Calculated properties

Q: What does r2SCAN with spin–orbit coupling give for electrons in BaYAgSe2S in Cmcm?
A: The Seebeck coefficient at 600 K and a carrier concentration of 1e+18 cm⁻³ is -535 uV/K, the Seebeck coefficient at 600 K and a carrier concentration of 1e+19 cm⁻³ is -338 uV/K, the Seebeck coefficient at 600 K and a carrier concentration of 1e+20 cm⁻³ is -158 uV/K and the Seebeck coefficient at 600 K and a carrier concentration of 1e+21 cm⁻³ is -48 uV/K.

Q: What does r2SCAN with spin–orbit coupling give for holes in Lu4Zr3O12 in P1 (remark: The holes are so heavy that they may hop rather than move in bands, which the calculation assumes)?
A: The Seebeck coefficient at 600 K and a carrier concentration of 1e+18 cm⁻³ is 823 uV/K, the Seebeck coefficient at 600 K and a carrier concentration of 1e+19 cm⁻³ is 624 uV/K, the Seebeck coefficient at 600 K and a carrier concentration of 1e+20 cm⁻³ is 426 uV/K and the Seebeck coefficient at 600 K and a carrier concentration of 1e+21 cm⁻³ is 227 uV/K.

Q: What does r2SCAN with spin–orbit coupling give for holes in SrTiO3 in Imma?
A: The Seebeck coefficient at 600 K and a carrier concentration of 1e+18 cm⁻³ is 815 uV/K, the Seebeck coefficient at 600 K and a carrier concentration of 1e+19 cm⁻³ is 616 uV/K, the Seebeck coefficient at 600 K and a carrier concentration of 1e+20 cm⁻³ is 418 uV/K and the Seebeck coefficient at 600 K and a carrier concentration of 1e+21 cm⁻³ is 223 uV/K.

Task: estimate the r2SCAN with spin–orbit coupling result for holes in CdAl4As4Se in R3m.
Answer: Seebeck coefficient at 600 K and a carrier concentration of 1e+18 cm⁻³ 579 uV/K, Seebeck coefficient at 600 K and a carrier concentration of 1e+19 cm⁻³ 384 uV/K, Seebeck coefficient at 600 K and a carrier concentration of 1e+20 cm⁻³ 210 uV/K and Seebeck coefficient at 600 K and a carrier concentration of 1e+21 cm⁻³ 97 uV/K

Q: What does HSE06 with spin–orbit coupling give for holes in Ba2InSbSe5 in Cmc2_1?
A: The Seebeck coefficient at 600 K and a carrier concentration of 1e+18 cm⁻³ is 608 uV/K, the Seebeck coefficient at 600 K and a carrier concentration of 1e+19 cm⁻³ is 410 uV/K, the Seebeck coefficient at 600 K and a carrier concentration of 1e+20 cm⁻³ is 218 uV/K and the Seebeck coefficient at 600 K and a carrier concentration of 1e+21 cm⁻³ is 49 uV/K.

Task: estimate the r2SCAN with spin–orbit coupling result for electrons in half-Heusler VRuSb (remark: The undoped crystal's own electrons and holes change the coefficient by 10 μV/K or more up to 10¹⁹ per cm³ at 600 K and up to 10²⁰ at 900 K, and the second set's often at heavier doping and lower temperature too. Those values hang on the gap, and on giving electrons and holes the same relaxation time. HSE06 gives these bands a gap of 1.05 eV).
Answer: Seebeck coefficient at 600 K and a carrier concentration of 1e+18 cm⁻³ -126 uV/K, Seebeck coefficient at 600 K and a carrier concentration of 1e+19 cm⁻³ -362 uV/K, Seebeck coefficient at 600 K and a carrier concentration of 1e+20 cm⁻³ -249 uV/K and Seebeck coefficient at 600 K and a carrier concentration of 1e+21 cm⁻³ -141 uV/K

Task: estimate the r2SCAN with spin–orbit coupling result for holes in strontium lutetium oxide (Sr3Lu2O6) in I4/mmm.
Answer: Seebeck coefficient at 600 K and a carrier concentration of 1e+18 cm⁻³ 756 uV/K, Seebeck coefficient at 600 K and a carrier concentration of 1e+19 cm⁻³ 558 uV/K, Seebeck coefficient at 600 K and a carrier concentration of 1e+20 cm⁻³ 360 uV/K and Seebeck coefficient at 600 K and a carrier concentration of 1e+21 cm⁻³ 171 uV/K

Task: estimate the HSE06 with spin–orbit coupling result for electrons in barium calcium molybdenum oxide (Ba2CaMoO6) in Fm-3m.
Answer: Seebeck coefficient at 600 K and a carrier concentration of 1e+18 cm⁻³ -687 uV/K, Seebeck coefficient at 600 K and a carrier concentration of 1e+19 cm⁻³ -489 uV/K, Seebeck coefficient at 600 K and a carrier concentration of 1e+20 cm⁻³ -294 uV/K and Seebeck coefficient at 600 K and a carrier concentration of 1e+21 cm⁻³ -122 uV/K

Task: estimate the r2SCAN with spin–orbit coupling result for holes in CsTh2(PO4)3 in C2/c.
Answer: Seebeck coefficient at 600 K and a carrier concentration of 1e+18 cm⁻³ 746 uV/K, Seebeck coefficient at 600 K and a carrier concentration of 1e+19 cm⁻³ 548 uV/K, Seebeck coefficient at 600 K and a carrier concentration of 1e+20 cm⁻³ 350 uV/K and Seebeck coefficient at 600 K and a carrier concentration of 1e+21 cm⁻³ 157 uV/K

Task: estimate the r2SCAN with spin–orbit coupling result for holes in skippenite (Bi2TeSe2) in R-3m (remark: The undoped crystal's own electrons and holes change the coefficient by 10 μV/K or more up to 10¹⁹ per cm³ at 300 K, up to 10²⁰ at 600 K and up to 10²⁰ at 900 K, and the second set's often at heavier doping and lower temperature too. Those values, of which some even have their sign reversed, hang on the gap, and on giving electrons and holes the same relaxation time. r2SCAN usually makes a gap too narrow. HSE06 gives these bands a gap of 0.19 eV).
Answer: Seebeck coefficient at 600 K and a carrier concentration of 1e+19 cm⁻³ 83 uV/K, Seebeck coefficient at 600 K and a carrier concentration of 1e+20 cm⁻³ 231 uV/K and Seebeck coefficient at 600 K and a carrier concentration of 1e+21 cm⁻³ 114 uV/K

Task: estimate the HSE06 with spin–orbit coupling result for holes in dipotassium trisulfide (K2S3) in Cmc2_1.
Answer: Seebeck coefficient at 600 K and a carrier concentration of 1e+18 cm⁻³ 754 uV/K, Seebeck coefficient at 600 K and a carrier concentration of 1e+19 cm⁻³ 555 uV/K, Seebeck coefficient at 600 K and a carrier concentration of 1e+20 cm⁻³ 357 uV/K and Seebeck coefficient at 600 K and a carrier concentration of 1e+21 cm⁻³ 159 uV/K

Task: estimate the r2SCAN with spin–orbit coupling result for holes in ScSeS in P-1.
Answer: Seebeck coefficient at 600 K and a carrier concentration of 1e+18 cm⁻³ 626 uV/K, Seebeck coefficient at 600 K and a carrier concentration of 1e+19 cm⁻³ 428 uV/K, Seebeck coefficient at 600 K and a carrier concentration of 1e+20 cm⁻³ 236 uV/K and Seebeck coefficient at 600 K and a carrier concentration of 1e+21 cm⁻³ 84 uV/K